Simulation summary

According to HSE06 + SOC, electrons in Ba4RbSb3O [I4/mcm, no. 140] has a Seebeck coefficient α for a doping density of 1e+18/cm³ at 900 K of -753 uV/K, a Seebeck coefficient α for a doping density of 1e+19/cm³ at 900 K of -557 uV/K, a Seebeck coefficient α for a doping density of 1e+20/cm³ at 900 K of -357 uV/K and a Seebeck coefficient α for a doping density of 1e+21/cm³ at 900 K of -150 uV/K.
According to HSE06 + SOC, holes in hexagonal antiperovskite Ba3SbN [P63/mmc] has a Seebeck coefficient α for a doping density of 1e+18/cm³ at 900 K of 552 uV/K, a Seebeck coefficient α for a doping density of 1e+19/cm³ at 900 K of 358 uV/K, a Seebeck coefficient α for a doping density of 1e+20/cm³ at 900 K of 190 uV/K and a Seebeck coefficient α for a doping density of 1e+21/cm³ at 900 K of 96 uV/K.
At the HSE06 + SOC level, holes in AlMgLa3SrO8 [Amm2, no. 38] shows a Seebeck coefficient α for a doping density of 1e+18/cm³ at 900 K of 816 uV/K, a Seebeck coefficient α for a doping density of 1e+19/cm³ at 900 K of 618 uV/K, a Seebeck coefficient α for a doping density of 1e+20/cm³ at 900 K of 420 uV/K and a Seebeck coefficient α for a doping density of 1e+21/cm³ at 900 K of 226 uV/K.
At the r²SCAN + SOC level, electrons in LiMnO4·3H2O [P63mc, no. 186] (remark: The electrons are so heavy that they may hop rather than move in bands, which the calculation assumes) shows a Seebeck coefficient α for a doping density of 1e+18/cm³ at 900 K of -902 uV/K, a Seebeck coefficient α for a doping density of 1e+19/cm³ at 900 K of -704 uV/K, a Seebeck coefficient α for a doping density of 1e+20/cm³ at 900 K of -505 uV/K and a Seebeck coefficient α for a doping density of 1e+21/cm³ at 900 K of -305 uV/K.